We ran r²SCAN+rVV10 with HSE06 band edges on P-6m2 WC(10-11) on C2/c Y2SiO5(20-1), fit 2 (remark: this method failed a lab check: a barrier's change between two metals on one substrate) and found that its electron Schottky barrier is 2.07 eV and its hole Schottky barrier is 4.49 eV.

When SrPd2 (110) (Fd-3m) on a La2Hf2O7 (110) (Fd-3m) substrate is calculated with r²SCAN+rVV10 with HSE06 band edges (remark: this method failed a lab check: a barrier's change between two metals on one substrate), the electron Schottky barrier is 1.70 eV and the hole Schottky barrier is 4.20 eV.

When Pt/H-terminated diamond (110) is calculated with r²SCAN with HSE06 band edges (remark: this method failed its lab check), the electron Schottky barrier is 4.86 eV and the hole Schottky barrier is 0.44 eV.

We ran r²SCAN with HSE06 band edges on ZrC/Si (100) (remark: this method failed a lab check: a barrier's change between two nitrides or other such compounds on Si or Ge) and found that its electron Schottky barrier is 0.272 eV and its hole Schottky barrier is 0.847 eV.

When Ti3Ge (110) (I-4) on an AlN (10-10) (P6_3mc) substrate is calculated with r²SCAN+rVV10 with HSE06 band edges (remark: this method failed a lab check: a barrier's change between two metals on one substrate), the electron Schottky barrier is 2.16 eV and the hole Schottky barrier is 3.48 eV.

We ran r²SCAN+rVV10 with HSE06 band edges on Au (111) (Fm-3m) on a SnSe (100) (Pnma) substrate (remark: this method failed a lab check: a barrier's change between two metals on one substrate) and found that its electron Schottky barrier is 0.618 eV and its hole Schottky barrier is 0.365 eV.

When La/InGaP2 (110) is calculated with r²SCAN with HSE06 band edges (remark: this method failed a lab check: a barrier's change between two contacts on one III–V crystal; this method failed a lab check: a barrier's change between two nitrides or other such compounds on Si or Ge), the electron Schottky barrier is 0.78 eV and the hole Schottky barrier is 0.95 eV.

When ML MoSi2N4 supported on Ag (110) is calculated with r²SCAN+rVV10 with HSE06 band edges (remark: this method failed a lab check: a barrier's change between two contacts, against spectra), the electron Schottky barrier is 0.0723 eV and the hole Schottky barrier is 2.30 eV.